DFT results

Electrons in La5GaSe8 (space group I-4) was studied in HSE06 + SOC, where its maximum power factor per unit relaxation time (PF/τ) at 300 K equals 5.8 ×10¹⁰ W/(m K² s), its maximum power factor per unit relaxation time (PF/τ) at 600 K equals 20 ×10¹⁰ W/(m K² s) and its maximum power factor per unit relaxation time (PF/τ) at 900 K equals 35 ×10¹⁰ W/(m K² s).
Within r2SCAN, stillwellite-type BaBPO5 is found to have a vibrational free energy F_vib at T = 50 K of 98 meV/atom, a vibrational free energy F_vib at T = 100 K of 96 meV/atom, a vibrational free energy F_vib at T = 200 K of 88 meV/atom, a vibrational free energy F_vib at T = 298 K of 74 meV/atom, a vibrational free energy F_vib at T = 600 K of 1 meV/atom and a vibrational free energy F_vib at T = 1000 K of -145 meV/atom.
Within r2SCAN, BaMg2AgAu (space group I4mm) is found to have an ε2 at 3 eV excluding the intraband (Drude) term of 3.7 and an ε2 at 5 eV excluding the intraband (Drude) term of 4.3.
SnPb3Ge4Si4 (space group P1) was studied in PBEsol, where its calculated E_gap equals 0.00 eV.